First-principles data

Task: estimate the r2SCAN+rVV10 result for the cubic MgSe(100)/orthorhombic P(010) interface.
Answer: work of separation 0.338 J/m², shortest distance across 3.36 Å and interface dipole -0.0961 eV

Task: estimate the r2SCAN with HSE06 band edges result for the point defect N<sub>O</sub> in inverse spinel magnesium gallium oxide (P4<sub>1</sub>22, tetragonal) (Wyckoff position 8d at (0.26, 0.49, 0.99)).
Answer: transition level above valence band (+1/0) 1.28 eV, transition level below conduction band (+1/0) 3.47 eV, transition level above valence band (0/-1) 2.57 eV and transition level below conduction band (0/-1) 2.18 eV

Task: estimate the r2SCAN+rVV10 result for Cs<sub>3</sub>LaP<sub>2</sub>S<sub>8</sub> (P2<sub>1</sub>, monoclinic).
Answer: field gradient Vzz (La) -7.83 ×10²¹ V/m², field gradient's asymmetry (La) 0.64, quadrupole coupling size (La) 39.0 MHz and highest NQR line (La) 8.00 MHz

Task: estimate the r2SCAN+rVV10 result for La5ZnSe4 (I4/mmm).
Answer: shear modulus 26.3 GPa, Young's modulus 69.8 GPa, Poisson ratio 0.33, density 6.27 g/cm³, hydrostatic bulk modulus 67.8 GPa and universal anisotropy index 7.0